{"formula": "Sb2 Sn1 Te4", "sg": "No. 166", "case": "p-type transport", "xc": "r2SCAN+SOC", "remark": "The undoped crystal's own electrons and holes change the coefficient by 10 μV/K or more up to 10¹⁸ per cm³ at 300 K, up to 10¹⁹ at 600 K and up to 10²⁰ at 900 K, and the second set's often at heavier doping and lower temperature too. Those values hang on the gap, and on giving electrons and holes the same relaxation time. r2SCAN usually makes a gap too narrow. HSE06 gives these bands a gap of 0.12 eV", "thermoelectric power (TEP) at 900 K with doping of 1e+18 per cubic centimetre [μV/K]": 91, "thermoelectric power (TEP) at 900 K with doping of 1e+19 per cubic centimetre [μV/K]": 132, "thermoelectric power (TEP) at 900 K with doping of 1e+20 per cubic centimetre [μV/K]": 222, "thermoelectric power (TEP) at 900 K with doping of 1e+21 per cubic centimetre [μV/K]": 94}
{"formula": "rocksalt strontium sulfide", "sg": "No. 225", "case": "p-type transport", "xc": "r2SCAN+SOC", "thermoelectric power (TEP) at 900 K with doping of 1e+18 per cubic centimetre [μV/K]": 742, "thermoelectric power (TEP) at 900 K with doping of 1e+19 per cubic centimetre [μV/K]": 544, "thermoelectric power (TEP) at 900 K with doping of 1e+20 per cubic centimetre [μV/K]": 349, "thermoelectric power (TEP) at 900 K with doping of 1e+21 per cubic centimetre [μV/K]": 178}
{"formula": "hawleyite (cadmium sulfide)", "case": "electrons in the conduction band", "xc": "HSE06+SOC", "thermoelectric power (TEP) at 900 K with doping of 1e+18 per cubic centimetre [μV/K]": -415, "thermoelectric power (TEP) at 900 K with doping of 1e+19 per cubic centimetre [μV/K]": -224, "thermoelectric power (TEP) at 900 K with doping of 1e+20 per cubic centimetre [μV/K]": -80}
{"formula": "C2 Na2 Pt1", "sg": "No. 164", "case": "electrons in the conduction band", "xc": "r2SCAN+SOC", "remark": "The undoped crystal's own electrons and holes change the coefficient by 10 μV/K or more up to 10¹⁸ per cm³ at 300 K, up to 10¹⁹ at 600 K and up to 10²⁰ at 900 K, and the second set's often at heavier doping and lower temperature too. Those values hang on the gap, and on giving electrons and holes the same relaxation time. r2SCAN usually makes a gap too narrow. HSE06 gives these bands a gap of 0.62 eV", "thermoelectric power (TEP) at 900 K with doping of 1e+18 per cubic centimetre [μV/K]": -44, "thermoelectric power (TEP) at 900 K with doping of 1e+19 per cubic centimetre [μV/K]": -61, "thermoelectric power (TEP) at 900 K with doping of 1e+20 per cubic centimetre [μV/K]": -125}
{"formula": "Ba3GeO", "sg": "Pnma", "case": "holes", "xc": "r2SCAN+SOC", "remark": "The undoped crystal's own electrons and holes change the coefficient by 10 μV/K or more up to 10¹⁹ per cm³ at 600 K and up to 10²⁰ at 900 K, and the second set's often at heavier doping and lower temperature too. Those values hang on the gap, and on giving electrons and holes the same relaxation time. r2SCAN usually makes a gap too narrow. HSE06 gives these bands a gap of 0.57 eV", "thermoelectric power (TEP) at 900 K with doping of 1e+18 per cubic centimetre [μV/K]": 14, "thermoelectric power (TEP) at 900 K with doping of 1e+19 per cubic centimetre [μV/K]": 179, "thermoelectric power (TEP) at 900 K with doping of 1e+20 per cubic centimetre [μV/K]": 314, "thermoelectric power (TEP) at 900 K with doping of 1e+21 per cubic centimetre [μV/K]": 142}
{"formula": "tetragonal CsPb2Cl5", "sg": "I4/mcm", "case": "electrons", "xc": "r2SCAN+SOC", "thermoelectric power (TEP) at 900 K with doping of 1e+18 per cubic centimetre [μV/K]": -708, "thermoelectric power (TEP) at 900 K with doping of 1e+19 per cubic centimetre [μV/K]": -510, "thermoelectric power (TEP) at 900 K with doping of 1e+20 per cubic centimetre [μV/K]": -314, "thermoelectric power (TEP) at 900 K with doping of 1e+21 per cubic centimetre [μV/K]": -136}
{"formula": "zircon-type scandium phosphate", "case": "electrons in the conduction band", "xc": "r2SCAN+SOC", "thermoelectric power (TEP) at 900 K with doping of 1e+18 per cubic centimetre [μV/K]": -883, "thermoelectric power (TEP) at 900 K with doping of 1e+19 per cubic centimetre [μV/K]": -685, "thermoelectric power (TEP) at 900 K with doping of 1e+20 per cubic centimetre [μV/K]": -486, "thermoelectric power (TEP) at 900 K with doping of 1e+21 per cubic centimetre [μV/K]": -286}
{"formula": "Nd1 Se2 Tl1", "sg": "No. 166", "case": "electrons in the conduction band", "xc": "r2SCAN+SOC", "thermoelectric power (TEP) at 900 K with doping of 1e+18 per cubic centimetre [μV/K]": -744, "thermoelectric power (TEP) at 900 K with doping of 1e+19 per cubic centimetre [μV/K]": -547, "thermoelectric power (TEP) at 900 K with doping of 1e+20 per cubic centimetre [μV/K]": -349, "thermoelectric power (TEP) at 900 K with doping of 1e+21 per cubic centimetre [μV/K]": -158}
{"formula": "Cu2 O2 Sc1 Se2 Y1", "sg": "No. 99", "case": "electrons in the conduction band", "xc": "HSE06+SOC", "thermoelectric power (TEP) at 900 K with doping of 1e+18 per cubic centimetre [μV/K]": -684, "thermoelectric power (TEP) at 900 K with doping of 1e+19 per cubic centimetre [μV/K]": -486, "thermoelectric power (TEP) at 900 K with doping of 1e+20 per cubic centimetre [μV/K]": -289, "thermoelectric power (TEP) at 900 K with doping of 1e+21 per cubic centimetre [μV/K]": -108}
{"formula": "BaRh2Si9", "sg": "C2/c", "case": "electrons", "xc": "HSE06+SOC", "thermoelectric power (TEP) at 900 K with doping of 1e+18 per cubic centimetre [μV/K]": 72, "thermoelectric power (TEP) at 900 K with doping of 1e+19 per cubic centimetre [μV/K]": 8, "thermoelectric power (TEP) at 900 K with doping of 1e+20 per cubic centimetre [μV/K]": -195, "thermoelectric power (TEP) at 900 K with doping of 1e+21 per cubic centimetre [μV/K]": -69}
{"formula": "ZrOTe", "sg": "P4/nmm", "case": "holes", "xc": "r2SCAN+SOC", "remark": "The undoped crystal's own electrons and holes change the coefficient by 10 μV/K or more up to 10¹⁸ per cm³ at 600 K and up to 10¹⁹ at 900 K, and the second set's often at heavier doping and lower temperature too. Those values hang on the gap, and on giving electrons and holes the same relaxation time. r2SCAN usually makes a gap too narrow. HSE06 gives these bands a gap of 1.04 eV", "thermoelectric power (TEP) at 900 K with doping of 1e+18 per cubic centimetre [μV/K]": 246, "thermoelectric power (TEP) at 900 K with doping of 1e+19 per cubic centimetre [μV/K]": 377, "thermoelectric power (TEP) at 900 K with doping of 1e+20 per cubic centimetre [μV/K]": 285, "thermoelectric power (TEP) at 900 K with doping of 1e+21 per cubic centimetre [μV/K]": 133}
{"formula": "CaPdF4", "sg": "I4/mcm", "case": "electrons", "xc": "r2SCAN+SOC", "remark": "The undoped crystal's own electrons and holes change the coefficient by 10 μV/K or more up to 10¹⁸ per cm³ at 900 K, and the second set's often at heavier doping and lower temperature too. Those values hang on the gap, and on giving electrons and holes the same relaxation time. r2SCAN usually makes a gap too narrow. HSE06 gives these bands a gap of 3.42 eV", "thermoelectric power (TEP) at 900 K with doping of 1e+18 per cubic centimetre [μV/K]": -789, "thermoelectric power (TEP) at 900 K with doping of 1e+19 per cubic centimetre [μV/K]": -608, "thermoelectric power (TEP) at 900 K with doping of 1e+20 per cubic centimetre [μV/K]": -410, "thermoelectric power (TEP) at 900 K with doping of 1e+21 per cubic centimetre [μV/K]": -215}
{"formula": "strontium pyrotantalate", "sg": "No. 63", "case": "electrons in the conduction band", "xc": "HSE06+SOC", "thermoelectric power (TEP) at 900 K with doping of 1e+18 per cubic centimetre [μV/K]": -648, "thermoelectric power (TEP) at 900 K with doping of 1e+19 per cubic centimetre [μV/K]": -450, "thermoelectric power (TEP) at 900 K with doping of 1e+20 per cubic centimetre [μV/K]": -257, "thermoelectric power (TEP) at 900 K with doping of 1e+21 per cubic centimetre [μV/K]": -110}
{"formula": "Ba2 Bi1 O6 Sc1", "sg": "No. 225", "case": "p-type transport", "xc": "r2SCAN+SOC", "thermoelectric power (TEP) at 900 K with doping of 1e+18 per cubic centimetre [μV/K]": 846, "thermoelectric power (TEP) at 900 K with doping of 1e+19 per cubic centimetre [μV/K]": 648, "thermoelectric power (TEP) at 900 K with doping of 1e+20 per cubic centimetre [μV/K]": 450, "thermoelectric power (TEP) at 900 K with doping of 1e+21 per cubic centimetre [μV/K]": 252}
{"formula": "I1 N1 Zn2", "sg": "No. 62", "case": "electrons in the conduction band", "xc": "HSE06+SOC", "thermoelectric power (TEP) at 900 K with doping of 1e+18 per cubic centimetre [μV/K]": -434, "thermoelectric power (TEP) at 900 K with doping of 1e+19 per cubic centimetre [μV/K]": -241, "thermoelectric power (TEP) at 900 K with doping of 1e+20 per cubic centimetre [μV/K]": -88}
{"formula": "Zn2BeO3", "sg": "Imm2", "case": "electrons", "xc": "r2SCAN+SOC", "thermoelectric power (TEP) at 900 K with doping of 1e+18 per cubic centimetre [μV/K]": -490, "thermoelectric power (TEP) at 900 K with doping of 1e+19 per cubic centimetre [μV/K]": -295, "thermoelectric power (TEP) at 900 K with doping of 1e+20 per cubic centimetre [μV/K]": -124}